Q: What does r2SCAN with HSE06 band edges give for a Sr-on-Ca antisite in trigonal Sr2CaO3 in No. 164 (Δμ at the growth limit of lowest defect ΔHf)?
A: The ΔEf(q = 0) with the Fermi energy at the VBM is -0.03 eV.

Task: estimate the r2SCAN with HSE06 band edges result for Mg replacing Cu in tetragonal Rb2Cu2TiS4 in No. 132 (Δμ at the growth limit of lowest defect ΔHf) (remark: further charges may be stable).
Answer: ΔEf(q = +1) with the Fermi energy at the VBM -0.54 eV, ΔEf(q = 0) with the Fermi energy at the VBM 1.11 eV and ΔEf(q = -1) with the Fermi energy at the VBM 3.94 eV

Task: estimate the r2SCAN+rVV10 with HSE06 band edges result for N on Se's site in ScInSe2 in R3m (site 3a at 0 0 0.6, in the growth that favours it most).
Answer: ΔEf(q = 0) with the Fermi energy at the VBM 0.89 eV and ΔEf(q = -1) with the Fermi energy at the VBM 0.89 eV

Q: What does r2SCAN with HSE06 band edges give for N on Si's site in SrMgSi in Pnma (in the growth that favours it most)?
A: The ΔEf(q = +1) with the Fermi energy at the VBM is 1.66 eV, the ΔEf(q = 0) with the Fermi energy at the VBM is 1.91 eV and the ΔEf(q = -1) with the Fermi energy at the VBM is 2.56 eV.

Q: What does r2SCAN+rVV10 with HSE06 band edges give for a missing Pd atom in orthorhombic BaPdS2 in No. 63 (Δμ at the growth limit of lowest defect ΔHf) (remark: further charges may be stable)?
A: The ΔEf(q = +2) with the Fermi energy at the VBM is 0.31 eV, the ΔEf(q = 0) with the Fermi energy at the VBM is 1.07 eV and the ΔEf(q = -2) with the Fermi energy at the VBM is 2.75 eV.

Q: What does r2SCAN with HSE06 band edges give for a missing Br atom in orthorhombic Bi4NbO8Br in No. 60 (Δμ at the growth limit of lowest defect ΔHf) (remark: By its imaginary polar vibration the perfect crystal would distort at 0 K, and these numbers are for the undistorted form)?
A: The ΔEf(q = +1) with the Fermi energy at the VBM is -1.71 eV and the ΔEf(q = 0) with the Fermi energy at the VBM is 1.08 eV.

Task: estimate the r2SCAN with HSE06 band edges result for Al replacing Mg in high-pressure clinoenstatite (MgSiO3) (crystallographic site 4e at (0, 0.1, 0.25), synthesis conditions most favoring the defect).
Answer: ΔEf(q = +1) with the Fermi energy at the VBM -3.65 eV

Q: What does r2SCAN with HSE06 band edges give for a missing O atom in orthorhombic PbUO2(SeO3)2 in No. 26 (4c site at fractional coordinates (0.35, 0.35, 0.61), growth optimized for forming this defect) (remark: further charges may be stable)?
A: The ΔEf(q = +2) with the Fermi energy at the VBM is -2.62 eV, the ΔEf(q = +1) with the Fermi energy at the VBM is -0.73 eV and the ΔEf(q = 0) with the Fermi energy at the VBM is 1.13 eV.

Task: estimate the r2SCAN with HSE06 band edges result for interstitial O in LiNbO3-type MgTiO3 in No. 161 (Δμ at the growth limit of lowest defect ΔHf) (remark: further charges may be stable).
Answer: ΔEf(q = +1) with the Fermi energy at the VBM 1.93 eV, ΔEf(q = 0) with the Fermi energy at the VBM 3.45 eV, ΔEf(q = -1) with the Fermi energy at the VBM 6.63 eV and ΔEf(q = -2) with the Fermi energy at the VBM 9.39 eV

Task: estimate the r2SCAN with HSE06 band edges result for Pb replacing Bi in orthorhombic BiB3O6 in No. 29 (Δμ at the growth limit of lowest defect ΔHf).
Answer: ΔEf(q = 0) with the Fermi energy at the VBM 1.41 eV and ΔEf(q = -1) with the Fermi energy at the VBM 2.67 eV

Task: estimate the r2SCAN+rVV10 with HSE06 band edges result for F replacing S in monoclinic Cu2Al2Te3S in No. 5 (Δμ at the growth limit of lowest defect ΔHf).
Answer: ΔEf(q = +1) with the Fermi energy at the VBM 1.48 eV, ΔEf(q = 0) with the Fermi energy at the VBM 2.98 eV and ΔEf(q = -1) with the Fermi energy at the VBM 4.01 eV

Task: estimate the r2SCAN+rVV10 with HSE06 band edges result for S replacing F in triclinic C22H8F8 in No. 2 (2i site at (0.49, 0.99, 0.35), under the growth conditions most favorable for the defect) (remark: further charges may be stable).
Answer: ΔEf(q = -1) with the Fermi energy at the VBM 2.36 eV

Q: What does r2SCAN with HSE06 band edges give for the H interstitial in monoclinic BaWTeO5F2 in No. 14 (Δμ at the growth limit of lowest defect ΔHf)?
A: The ΔEf(q = +1) with the Fermi energy at the VBM is -1.96 eV, the ΔEf(q = 0) with the Fermi energy at the VBM is 1.61 eV and the ΔEf(q = -1) with the Fermi energy at the VBM is 5.44 eV.

Task: estimate the r2SCAN with HSE06 band edges result for the H interstitial in rhombohedral K2Ge(IO3)6 in No. 148 (in equilibrium with the host's decomposition products).
Answer: ΔEf(q = +1) with the Fermi energy at the VBM -1.26 eV, ΔEf(q = 0) with the Fermi energy at the VBM 1.69 eV and ΔEf(q = -1) with the Fermi energy at the VBM 4.32 eV

Q: What does r2SCAN+rVV10 with HSE06 band edges give for Ni replacing In in rhombohedral CdInAsS in No. 160 (Δμ at the growth limit of lowest defect ΔHf)?
A: The ΔEf(q = +1) with the Fermi energy at the VBM is 1.91 eV, the ΔEf(q = 0) with the Fermi energy at the VBM is 1.78 eV, the ΔEf(q = -1) with the Fermi energy at the VBM is 2.22 eV and the ΔEf(q = -2) with the Fermi energy at the VBM is 3.62 eV.

Task: estimate the r2SCAN with HSE06 band edges result for Mo replacing Pb in rhombohedral Pb2ZrTiO6 in No. 160 (at (0, 0, 0) on Wyckoff site 3a, growth optimized to form this defect).
Answer: ΔEf(q = +4) with the Fermi energy at the VBM -4.94 eV, ΔEf(q = +3) with the Fermi energy at the VBM -3.21 eV, ΔEf(q = +2) with the Fermi energy at the VBM -1.26 eV, ΔEf(q = -1) with the Fermi energy at the VBM 7.17 eV, ΔEf(q = -3) with the Fermi energy at the VBM 13.71 eV and ΔEf(q = -4) with the Fermi energy at the VBM 17.16 eV

Task: estimate the r2SCAN with HSE06 band edges result for C replacing O in trigonal Ba5Pt2O9 in No. 150 (3f site at (0.15, 0, 0.5), at the chemical potential limit giving the lowest defect formation energy).
Answer: ΔEf(q = +2) with the Fermi energy at the VBM 6.25 eV, ΔEf(q = +1) with the Fermi energy at the VBM 6.82 eV, ΔEf(q = 0) with the Fermi energy at the VBM 7.76 eV, ΔEf(q = -1) with the Fermi energy at the VBM 9.43 eV and ΔEf(q = -2) with the Fermi energy at the VBM 12.76 eV

Q: What does r2SCAN with HSE06 band edges give for Mg replacing In in orthorhombic CaIn2S4 in No. 66 (Δμ at the growth limit of lowest defect ΔHf) (remark: further charges may be stable)?
A: The ΔEf(q = 0) with the Fermi energy at the VBM is 1.51 eV and the ΔEf(q = -1) with the Fermi energy at the VBM is 2.13 eV.

Task: estimate the r2SCAN with HSE06 band edges result for Al replacing Mg in clinoenstatite-type MgGeO3 (crystallographic site 4e at (0, 0.09, 0.25), synthesis conditions most favoring the defect) (remark: further charges may be stable).
Answer: ΔEf(q = +1) with the Fermi energy at the VBM -2.76 eV

Q: What does r2SCAN+rVV10 with HSE06 band edges give for La replacing Sr in orthorhombic Sr3AlAs3 in No. 64 (16g position, fractional coordinates 0.18, 0.19, 0.87, growth environment where the defect forms most readily) (remark: further charges may be stable)?
A: The ΔEf(q = +1) with the Fermi energy at the VBM is -0.55 eV and the ΔEf(q = -1) with the Fermi energy at the VBM is 2.85 eV.

Q: What does r2SCAN with HSE06 band edges give for Se replacing P in monoclinic CoP2 in No. 14 (crystallographic site 4e at (0.34, 0.63, 0.13), synthesis conditions most favoring the defect)?
A: The ΔEf(q = +1) with the Fermi energy at the VBM is -0.21 eV and the ΔEf(q = 0) with the Fermi energy at the VBM is 0.54 eV.

Task: estimate the r2SCAN with HSE06 band edges result for the H interstitial in monoclinic AgZnPO4 in No. 14 (Δμ at the growth limit of lowest defect ΔHf).
Answer: ΔEf(q = +1) with the Fermi energy at the VBM -0.61 eV, ΔEf(q = 0) with the Fermi energy at the VBM 2.28 eV and ΔEf(q = -1) with the Fermi energy at the VBM 4.76 eV

Task: estimate the r2SCAN+rVV10 with HSE06 band edges result for Er on Hg's site in HgCd3Te4 in I-42m (in the growth that favours it most).
Answer: ΔEf(q = +1) with the Fermi energy at the VBM 0.46 eV and ΔEf(q = 0) with the Fermi energy at the VBM 1.60 eV

Q: What does r2SCAN with HSE06 band edges give for the H interstitial in triclinic Na4PbO4 in No. 2 (Δμ at the growth limit of lowest defect ΔHf)?
A: The ΔEf(q = +1) with the Fermi energy at the VBM is -1.24 eV.